Calculated properties

With r2SCAN+U+rVV10, we obtain for MnNaCl4 in P2_1/c, monoclinic a magnetic moment of 0.7 μB per atom.
Calculations on RhThGe in Pnma, orthorhombic with r²SCAN yield a magnetic moment of 0.0 μB per atom.
With GGA-PBEsol, we obtain for HgAuNa4 in I422, tetragonal a magnetic moment of 0.0 μB per atom.
With r²SCAN, we obtain for LaCs2I3Br2 in Cmcm, orthorhombic a magnetic moment of 0.0 μB per atom.
With GGA-PBE, we obtain for Be2CaAs2 in P-3m1, trigonal a magnetic moment of 0.0 μB per atom.
With AM05, we obtain for Ru2AlO4 in Fd-3m a magnetic moment of 0.1 μB per atom.
With r²SCAN, we obtain for InMg2Li in Fm-3m, cubic a magnetic moment of 0.0 μB per atom.
With r²SCAN, we obtain for ZnTi2B2 in I4_1/amd, tetragonal a magnetic moment of 0.0 μB per atom.
Calculations on Sn12As2P7 in P-3m1 with r²SCAN yield a magnetic moment of 0.0 μB per atom.
With r2SCAN+rVV10, we obtain for InPb3S3Br in P3m1, trigonal a magnetic moment of 0.0 μB per atom.
With r²SCAN, we obtain for Rh5Hf8B6 in Pm-3m, cubic a magnetic moment of 0.0 μB per atom.
Calculations on HfLuCsO4 in P2/c, monoclinic with r²SCAN yield a magnetic moment of 0.0 μB per atom.
Calculations on BaZr(BO3)2 in R-3c with r²SCAN yield a magnetic moment of 0.0 μB per atom.
With r²SCAN, we obtain for FeAgLiF6 in Pc, monoclinic a magnetic moment of 0.4 μB per atom.
With r²SCAN, we obtain for NiCo in R-3m, rhombohedral a magnetic moment of 1.3 μB per atom. Experiment gives NiCo (Fm-3m) a saturation moment per atom of 1.2 μB (extrapolated to 0 K and infinite field, magnetic induction).
Calculations on V2Sc2Li3C in R-3m, rhombohedral with GGA-PBEsol yield a magnetic moment of 0.0 μB per atom.